Computed values

At the r2SCAN level, NbRhGa intermetallic in P6̄2m, no. 189 shows a principal EFG component Vzz at the Nb site of 5.13 ×10²¹ V/m², an EFG asymmetry parameter η at the Nb site of 0.65, an abs(CQ) for Nb of 39.7 MHz, a Nb NQR frequency ν_NQR (highest line) of 6.38 MHz, a principal EFG component Vzz at the Ga site of 6.70 ×10²¹ V/m² and an EFG asymmetry parameter η at the Ga site of 0.24.
According to r2SCAN+rVV10, LiTl₂BiBr₆ (lithium thallium bismuth bromide) in P2₁/c, no. 14 has a principal EFG component Vzz at the Bi site of -2.46 ×10²¹ V/m², an EFG asymmetry parameter η at the Bi site of 0.26, an abs(CQ) for Bi of 25.1 MHz and a Bi NQR frequency ν_NQR (highest line) of 4.15 MHz.
At the r2SCAN level, NaPbF₅ (sodium lead fluoride) in C2/c, no. 15 shows a principal EFG component Vzz at the Na site of -0.89 ×10²¹ V/m², an EFG asymmetry parameter η at the Na site of 0.06, an abs(CQ) for Na of 2.25 MHz, a Na NQR frequency ν_NQR (highest line) of 1.13 MHz, a principal EFG component Vzz at the Pb site of 39.1 ×10²¹ V/m² and an EFG asymmetry parameter η at the Pb site of 0.15.
According to r2SCAN+rVV10, Cs₃NbPo₄ in I4̄3m, no. 217 has a principal EFG component Vzz at the Cs site of -9.30 ×10²¹ V/m², an EFG asymmetry parameter η at the Cs site of 0.00, an abs(CQ) for Cs of 0.771 MHz, a Cs NQR frequency ν_NQR (highest line) of 0.165 MHz, a principal EFG component Vzz at the Nb site of 0.00 ×10²¹ V/m² and a principal EFG component Vzz at the Po site of 9.35 ×10²¹ V/m².
At the r2SCAN level, MgRhZn intermetallic in Imma, no. 74 shows a principal EFG component Vzz at the Zn site of -9.92 ×10²¹ V/m², an EFG asymmetry parameter η at the Zn site of 0.83, an abs(CQ) for Zn of 29.3 MHz and a Zn NQR frequency ν_NQR (highest line) of 7.95 MHz.
At the r2SCAN level, NbVSi₂As₂ in P4mm, no. 99 shows a principal EFG component Vzz at the Nb site of -3.94 ×10²¹ V/m², an EFG asymmetry parameter η at the Nb site of 0.00, an abs(CQ) for Nb of 30.5 MHz, a Nb NQR frequency ν_NQR (highest line) of 5.08 MHz, a principal EFG component Vzz at the V site of -4.55 ×10²¹ V/m² and an EFG asymmetry parameter η at the V site of 0.00.
At the r2SCAN+rVV10 level, CsTlAgCl₄ (cesium thallium silver chloride) in Cmcm, no. 63 shows a principal EFG component Vzz at the Ag site of -4.90 ×10²¹ V/m² and an EFG asymmetry parameter η at the Ag site of 0.01.
At the r2SCAN level, La₂MgZn₄Ga₃ intermetallic in P4̄m2, no. 115 shows a principal EFG component Vzz at the La site of 7.54 ×10²¹ V/m², an EFG asymmetry parameter η at the La site of 0.67, an abs(CQ) for La of 37.6 MHz, a La NQR frequency ν_NQR (highest line) of 7.66 MHz, a principal EFG component Vzz at the Mg site of -1.17 ×10²¹ V/m² and an EFG asymmetry parameter η at the Mg site of 0.00.
According to r2SCAN, Sc₂RhPd₅ intermetallic in Pbam, no. 55 has a principal EFG component Vzz at the Sc site of 0.15 ×10²¹ V/m², an EFG asymmetry parameter η at the Sc site of 0.98, an abs(CQ) for Sc of 0.798 MHz, a Sc NQR frequency ν_NQR (highest line) of 0.154 MHz, a principal EFG component Vzz at the Rh site of -3.98 ×10²¹ V/m² and an EFG asymmetry parameter η at the Rh site of 0.27.
At the r2SCAN level, Co₂PtTe₄ (cobalt platinum telluride) in Fd3̄m, no. 227 shows a principal EFG component Vzz at the Co site of -1.52 ×10²¹ V/m², an EFG asymmetry parameter η at the Co site of 0.00, an abs(CQ) for Co of 15.5 MHz, a Co NQR frequency ν_NQR (highest line) of 3.31 MHz, a principal EFG component Vzz at the Pt site of 0.00 ×10²¹ V/m² and a principal EFG component Vzz at the Te site of 9.62 ×10²¹ V/m².
According to r2SCAN+rVV10, RbTmSnBr₆ (rubidium thulium tin bromide) in P312, no. 149 has a principal EFG component Vzz at the Rb site of -0.045 ×10²¹ V/m², an EFG asymmetry parameter η at the Rb site of 0.00, an abs(CQ) for Rb of 0.146 MHz, a Rb NQR frequency ν_NQR (highest line) of 0.073 MHz, a principal EFG component Vzz at the Sn site of 0.70 ×10²¹ V/m² and an EFG asymmetry parameter η at the Sn site of 0.00.
At the r2SCAN level, Ti4Ni15Pd in P4/mmm shows a principal EFG component Vzz at the Pd site of -1.73 ×10²¹ V/m², an EFG asymmetry parameter η at the Pd site of 0.00, an abs(CQ) for Pd of 27.6 MHz and a Pd NQR frequency ν_NQR (highest line) of 8.27 MHz.
According to r2SCAN, HfZrAg6 in Pmm2 has a principal EFG component Vzz at the Hf site of 7.95 ×10²¹ V/m², an EFG asymmetry parameter η at the Hf site of 0.73, an abs(CQ) for Hf of 648 MHz, a Hf NQR frequency ν_NQR (highest line) of 131 MHz, a principal EFG component Vzz at the Zr site of 3.69 ×10²¹ V/m² and an EFG asymmetry parameter η at the Zr site of 0.69.
According to r2SCAN, LaInGe2 in P42mc has a principal EFG component Vzz at the La site of -2.90 ×10²¹ V/m², an EFG asymmetry parameter η at the La site of 0.74, an abs(CQ) for La of 14.4 MHz, a La NQR frequency ν_NQR (highest line) of 2.91 MHz, a principal EFG component Vzz at the In site of -10.6 ×10²¹ V/m² and an EFG asymmetry parameter η at the In site of 0.38.
According to r2SCAN, Ag8Au4Bi in Pmm2 has a principal EFG component Vzz at the Bi site of 18.3 ×10²¹ V/m², an EFG asymmetry parameter η at the Bi site of 0.03, an abs(CQ) for Bi of 187 MHz and a Bi NQR frequency ν_NQR (highest line) of 31.1 MHz.
At the r2SCAN level, Ac₂CuSbS₅ in Cmc2₁, no. 36 shows a principal EFG component Vzz at the Cu site of 2.51 ×10²¹ V/m², an EFG asymmetry parameter η at the Cu site of 0.11, an abs(CQ) for Cu of 13.3 MHz, a Cu NQR frequency ν_NQR (highest line) of 6.68 MHz, a principal EFG component Vzz at the Sb site of -12.7 ×10²¹ V/m² and an EFG asymmetry parameter η at the Sb site of 0.28.